Computed values

Within r2SCAN+rVV10, Pnma Sr2Si(100) on F-43m InSb(110) is found to have a work of separation of 1.23 J/m^2, a closest atomic contact across the interface of 2.50 Å and a dipole-induced potential shift at the interface of -2.24 eV.
Fdd2 PtF4(100) on Fm-3m SrTe(100) was studied in r2SCAN+rVV10, where its work of separation equals 1.43 J/m^2, its closest atomic contact across the interface equals 2.34 Å and its dipole-induced potential shift at the interface equals 5.16 eV.
Within r2SCAN+rVV10, hexagonal magnesium diboride (10-10)/tetragonal pentatungsten trisilicide (110) is found to have a work of separation of 4.75 J/m^2, a closest atomic contact across the interface of 2.05 Å and an interfacial contact potential of 0.13 eV.
Within r2SCAN+rVV10, B2 HoRh(100)/cubic vanadium nitride (100) is found to have a work of separation of 2.74 J/m^2, a closest atomic contact across the interface of 2.37 Å and an interfacial contact potential of 0.27 eV.
MoSi2-type TaNi2(112)/tetragonal chromium dioxide (100), coincidence cell 2 was studied in r2SCAN+rVV10, where its work of separation equals 3.82 J/m^2, its closest atomic contact across the interface equals 1.87 Å and its interfacial contact potential equals -2.62 eV.
orthorhombic beryllium silicon nitride (010)/trigonal germanium dioxide (10-11) was studied in r2SCAN+rVV10, where its work of separation equals 2.28 J/m^2, its closest atomic contact across the interface equals 1.61 Å and its dipole-induced potential shift at the interface equals -0.758 eV.
Within r2SCAN+rVV10, cubic Ca3BiN(110)/cubic zinc selenide (110) is found to have a work of separation of 0.58 J/m^2 and a closest atomic contact across the interface of 2.69 Å.
Within r2SCAN+rVV10, hexagonal Hf3Al3C5(0001)/zinc-blende zinc telluride (110) (remark: this method failed a lab check: work of separation) is found to have a work of separation of 1.45 J/m^2.
Within r2SCAN+rVV10, CuPd(110) on top of Ta-terminated tungsten carbide-type tantalum nitride (10−12) is found to have a work of separation of 4.07 J/m^2, a metal–substrate work of adhesion Wa (not exceeding 2σ_metal) of 3.90 J/m^2, a contact angle θ of 0 deg and an interlayer distance at the interface of 1.86 Å.
tetragonal zinc tin phosphide (101)/tetragonal cadmium silicon arsenide (101), coincidence cell 2 was studied in r2SCAN+rVV10, where its work of separation equals 1.67 J/m^2, its minimum atom–atom separation across the interface equals 2.28 Å and its dipole-induced energy shift at the interface equals 0.26 eV.
Within r2SCAN+rVV10, hexagonal pentatitanium trisilicide (10-10)/orthorhombic dicalcium silicate (010) (remark: this method failed a lab check: work of separation) is found to have a work of separation of 1.44 J/m^2.
hexagonal LaZn5(10-10)/cubic titanium nitride (100), coincidence cell 2 was studied in r2SCAN+rVV10, where its work of separation equals 1.33 J/m^2, its closest atomic contact across the interface equals 2.05 Å and its interfacial contact potential equals 1.37 eV.
Within r2SCAN+rVV10, half-Heusler LiAlGe(110)/ferroelectric orthorhombic zirconia(110) is found to have a work of separation of 1.52 J/m^2, a closest atomic contact across the interface of 1.77 Å and a dipole-induced potential shift at the interface of 1.85 eV.
Within r2SCAN+rVV10, rhombohedral gallium oxide (10-11)/orthorhombic SrCaGe(100) is found to have a work of separation of 2.28 J/m^2, a closest atomic contact across the interface of 2.18 Å and a dipole-induced potential shift at the interface of 2.80 eV.
scheelite-type hafnium germanate (001)/tetragonal HgCdTe2(001) [zincblende (100)] was studied in r2SCAN+rVV10, where its work of separation equals 0.296 J/m^2, its closest atomic contact across the interface equals 2.82 Å and its dipole-induced potential shift at the interface equals 0.00287 eV.
Pm-3m TiRu(110) on P63/mmc MoTe2(0001) was studied in r2SCAN+rVV10 (remark: this method failed a lab check: work of separation), where its work of separation equals 1.62 J/m^2.
Within r2SCAN+rVV10, C2/c Ta2O5(110) on Cmce P(010) is found to have a work of separation of 0.503 J/m^2, a closest atomic contact across the interface of 2.80 Å and a dipole-induced potential shift at the interface of 0.655 eV.
tetragonal BaHfN2(001)/cubic gallium arsenide (100) was studied in r2SCAN+rVV10, where its work of separation equals 1.29 J/m^2, its closest atomic contact across the interface equals 1.96 Å and its dipole-induced potential shift at the interface equals -3.53 eV.
tetragonal dihafnium silicide (101)/trigonal SrMg2Sb2(0001) was studied in r2SCAN+rVV10 (remark: this method failed a lab check: work of separation), where its work of separation equals 1.75 J/m^2.
Within r2SCAN+rVV10, 4H-CdBr2(0001) [4H polytype]/cubic silicon(110), coincidence cell 3 is found to have a work of separation of 0.192 J/m^2, a closest atomic contact across the interface of 3.69 Å and a dipole-induced potential shift at the interface of -0.221 eV.
silver(001) on top of palladium monosilicide (111) was studied in r2SCAN+rVV10, where its work of separation equals 2.06 J/m^2, its metal–substrate work of adhesion Wa (not exceeding 2σ_metal) equals 2.06 J/m^2, its contact angle θ equals 54 deg and its interlayer distance at the interface equals 1.73 Å.
Within r2SCAN+rVV10, cubic gallium arsenide (100)/tetragonal copper zinc germanium selenide (001) is found to have a work of separation of 1.33 J/m^2, a closest atomic contact across the interface of 2.32 Å and a dipole-induced potential shift at the interface of 0.445 eV.
Fm-3m ScSe(100) on P4/mmm TiAl(001) was studied in r2SCAN+rVV10, where its work of separation equals 2.80 J/m^2, its closest atomic contact across the interface equals 2.79 Å and its interfacial contact potential equals -1.78 eV.
Within r2SCAN+rVV10, nickel(111) on top of gallium nitride (10−10) (remark: this method failed its lab check) is found to have a work of separation of 2.42 J/m^2, a metal–substrate work of adhesion Wa (not exceeding 2σ_metal) of 2.42 J/m^2 and a contact angle θ of 91 deg.
Within r2SCAN+rVV10, body-centered tetragonal indium(001)/tetragonal cobalt distannide (101) is found to have a work of separation of 1.14 J/m^2, a closest atomic contact across the interface of 2.70 Å and an interfacial contact potential of -0.424 eV.
Within r2SCAN+rVV10, tetragonal copper indium sulfide (110)/cubic potassium oxide (110) is found to have a work of separation of 1.24 J/m^2, a closest atomic contact across the interface of 2.00 Å and a dipole-induced potential shift at the interface of 2.93 eV.
cubic rhodium silicide (100)/hexagonal Nb3Se4(10-10) was studied in r2SCAN+rVV10, where its work of separation equals 1.54 J/m^2, its closest atomic contact across the interface equals 2.50 Å and its interfacial contact potential equals 0.97 eV.
Within r2SCAN+rVV10, cubic cobalt monosilicide (110)/cubic gallium antimonide (110) (remark: this method failed a lab check: work of separation) is found to have a work of separation of 1.45 J/m^2.
cubic strontium fluoride (110)/orthorhombic MgTe2O5(110), coincidence cell 2 was studied in r2SCAN+rVV10, where its work of separation equals 0.777 J/m^2, its closest atomic contact across the interface equals 1.90 Å and its dipole-induced potential shift at the interface equals -1.22 eV.
Within r2SCAN+rVV10, orthorhombic thallium iodide (010)/cubic barium stannate (110) is found to have a work of separation of 0.79 J/m^2, a closest atomic contact across the interface of 2.60 Å and a dipole-induced potential shift at the interface of -0.36 eV.
Within r2SCAN+rVV10, Pm-3m CoAl(100) on Fm-3m NbN(100) is found to have a work of separation of 3.88 J/m^2, a closest atomic contact across the interface of 1.96 Å and an interfacial contact potential of 1.27 eV.
Within r2SCAN+rVV10, trigonal calcium magnesium nitride (10-11)/hexagonal SrAgP(10-12) is found to have a work of separation of 0.88 J/m^2, a closest atomic contact across the interface of 2.33 Å and a dipole-induced potential shift at the interface of -0.71 eV.